Calculated properties

We ran AM05 on Li2SbBiO6 (R3) and found that its conventional cell volume (hexagonal axes, Z = 3) is 370.9 Å³. When KHBr2 (No. 15) is calculated with PBEsol, the conventional cell volume (16 atoms) is 489.7 Å³. We ran r²SCAN on YSc12Al3 (No. 123) and found that its conventional cell volume is 370.7 Å³, its number of formula units Z is 1 and its volume per atom is 23.17 Å³. When calcium zirconate (No. 148) is calculated with r²SCAN+D3(BJ), the conventional cell volume (hexagonal axes) is 405.7 Å³, the number of formula units Z is 6 and the volume per atom is 13.52 Å³. When α-ZrSi (Pnma) is calculated with RPBE, the conventional cell volume is 144.3 Å³, the number of atoms in the cell is 8 and the volume per atom is 18.04 Å³. When CuGaAsCl (No. 160) is calculated with LDA, the conventional cell volume (hexagonal axes, 12 atoms) is 206.7 Å³ and the volume per atom is 17.22 Å³. We ran PBEsol on W3Mo2 (No. 69) and found that its conventional cell volume (20 atoms) is 311.7 Å³. When Sr3Ru2O5Br2 (I4/mmm) is calculated with PBEsol, the conventional cell volume is 402.2 Å³ and the number of formula units Z is 2. When CaPdAgZn (No. 160) is calculated with WC, the conventional cell volume (hexagonal axes, Z = 3) is 242.7 Å³. We ran PBE+D3(BJ) on Al3PAs2 (P3m1) and found that its conventional cell volume (6 atoms) is 132.0 Å³. When GdBiI6 (No. 163) is calculated with r²SCAN+rVV10, the conventional cell volume (16 atoms) is 687.8 Å³ and the volume per atom is 42.99 Å³. When Li2MnSnCl8 (No. 10) is calculated with r²SCAN+U+rVV10, the conventional cell volume is 266.3 Å³ and the number of formula units Z is 1.